Calculated properties

Crystal; Method; Remark; Result
WSe2 (0001) with a Cu2CdGeSe4 (001) overlayer; r²SCAN+rVV10; -; "work of separation 0.33 J/m²; shortest distance across 2.65 Å; interface dipole 0.35 eV"
Zr3Te (101) with a Sn (100) overlayer; r²SCAN+rVV10; -; "work of separation 2.02 J/m²; shortest distance across 2.85 Å; contact potential 0.572 eV"
As2Se3 (010) with a WSi2 (101) overlayer; r²SCAN+rVV10; this method failed a lab check: work of separation; work of separation 1.08 J/m²
F-43m GaAs(110) on P-4m2 Ga2AsP(100) [zincblende (110)]; r²SCAN+rVV10; -; "work of separation 1.90 J/m²; shortest distance across 2.36 Å; interface dipole -0.04 eV"
C2/m NbSb2(001) on P63mc GaN(11-20); r²SCAN+rVV10; this method failed a lab check: work of separation; work of separation 2.05 J/m²
Nb5Ge3 (101) with an Ag (111) overlayer; r²SCAN+rVV10; -; "work of separation 2.35 J/m²; shortest distance across 2.68 Å; contact potential 0.495 eV"
CaS (100) with a Sr2Ta2O7 (010) overlayer; r²SCAN+rVV10; -; "work of separation 0.64 J/m²; shortest distance across 2.43 Å; interface dipole -0.11 eV"
cubic TaN (100) with a LaSb (100) overlayer; r²SCAN+rVV10; -; "work of separation 1.17 J/m²; shortest distance across 2.69 Å; contact potential 0.765 eV"
MoP (10-11) with a ZrTe5 (010) overlayer; r²SCAN+rVV10; -; "work of separation 0.87 J/m²; shortest distance across 2.64 Å; contact potential 0.12 eV"
YScO3 (100) with a Cu2SnS3 (010) overlayer; r²SCAN+rVV10; -; "work of separation 1.22 J/m²; shortest distance across 2.06 Å; interface dipole 1.67 eV"
Zr3GeO8 (001) with a BaTe (100) overlayer; r²SCAN+rVV10; -; "work of separation 0.756 J/m²; shortest distance across 2.81 Å; interface dipole -0.800 eV"
Pnma SrRuO3(010) on P4/mmm TiAl(110); r²SCAN+rVV10; -; "work of separation 5.40 J/m²; shortest distance across 1.80 Å; contact potential 0.717 eV"
P63/mcm Ti5Si3(10-10) on Pm-3n Nb3Sn(110), fit 2; r²SCAN+rVV10; -; "work of separation 5.22 J/m²; shortest distance across 2.52 Å; contact potential 0.261 eV"
SrNiF6 (11-20) with a MgPdF6 (0001) overlayer; r²SCAN+rVV10; -; "work of separation 0.233 J/m²; shortest distance across 1.96 Å; interface dipole 2.57 eV"
CrO2 (101) with a MnIr (101) overlayer; r²SCAN+rVV10; -; "work of separation 2.95 J/m²; shortest distance across 2.00 Å; contact potential -0.87 eV"
LaMg2 (111) with an AuSn (0001) overlayer, coincidence cell 4; r²SCAN+rVV10; -; "work of separation 2.95 J/m²; shortest distance across 2.60 Å; contact potential 1.43 eV"